compound  space group  case  method  result
magnesium zinc sulfide MgZnS2  Pmn21  -  r²SCAN+rVV10, harmonic  ω_max (r2SCAN) 416 cm^-1; lattice vibrational entropy (r2SCAN, T = 298 K) 108.8 J/(mol K); softest unstable phonon frequency calculated with the r2SCAN functional (negative, or 0 if there is none) 0 cm^-1; single-axis r.m.s. atomic displacement √⟨u²⟩ of Zn at T = 0 K (r2SCAN with van der Waals correction) 0.04817 Å; Zn phonon band center from r2SCAN 147 cm^-1; Zn-sublattice mean force constant at the r2SCAN level 109 N/m
NbPd2Zn3 intermetallic  P4/mmm  -  r²SCAN  energy above the convex hull 50 meV/atom; energy of cohesion 3.59 eV per atom; total density of states (TDOS) at EF 0.28 per eV per atom; unenhanced Sommerfeld coefficient γ 3.96 mJ/(mol K²); volumetric mass density 9.52 g cm⁻³
Mo2CrNbN4  P-3m1  -  PBEsol+DMFT  electronic specific heat coefficient 18.144 mJ/(mol K²)
zinc-blende CoN  -  +1% biaxial strain in the (110) plane  PBEsol+DMFT  electronic specific heat coefficient 5.254 mJ/(mol K²)
Mg5Au2In2 intermetallic  Cmce  -  r²SCAN  energy above the convex hull 74 meV/atom; energy of cohesion 2.55 eV per atom; total density of states (TDOS) at EF 0.36 per eV per atom; unenhanced Sommerfeld coefficient γ 7.65 mJ/(mol K²); volumetric mass density 6.26 g cm⁻³; formation enthalpy with spin-orbit coupling -0.312 eV per atom
Ti2VIr5 intermetallic  Pbam  -  r²SCAN  energy above the convex hull 9 meV/atom; energy of cohesion 6.99 eV per atom; total density of states (TDOS) at EF 0.53 per eV per atom; unenhanced Sommerfeld coefficient γ 9.92 mJ/(mol K²); volumetric mass density 16.05 g cm⁻³; formation enthalpy with spin-orbit coupling -0.774 eV per atom
TaMoIr2Co4  Amm2  -  PBEsol+DMFT  electronic specific heat coefficient 23.776 mJ/(mol K²)
Mn2La2CGe2  C2/m  -  PBEsol+DMFT  electronic specific heat coefficient 20.342 mJ/(mol K²)
calcium copper magnesium oxide CaCuMg30O32  P4/mmm  -  r²SCAN  constant-volume heat capacity at 50 K 32 J/(mol K); constant-volume heat capacity at 100 K 275 J/(mol K); constant-volume heat capacity at 200 K 870 J/(mol K); constant-volume heat capacity at 298 K 1184 J/(mol K); constant-volume heat capacity at 600 K 1478 J/(mol K); constant-volume heat capacity at 1000 K 1549 J/(mol K)
Rh3Ni4  I4/mmm  -  PBEsol+DMFT  electronic specific heat coefficient 61.593 mJ/(mol K²)
Ca4RuIn intermetallic  C2/c  -  r²SCAN  energy above the convex hull 78 meV/atom; energy of cohesion 3.02 eV per atom; total density of states (TDOS) at EF 0.42 per eV per atom; unenhanced Sommerfeld coefficient γ 5.94 mJ/(mol K²); volumetric mass density 3.60 g cm⁻³
strontium zirconium ruthenium oxide Sr2ZrRuO6  Fm-3m  -  r²SCAN  energy above the convex hull 10 meV/atom; energy of cohesion 6.07 eV per atom; total density of states (TDOS) at EF 0.24 per eV per atom; unenhanced Sommerfeld coefficient γ 5.7 mJ/(mol K²); volumetric mass density 5.88 g cm⁻³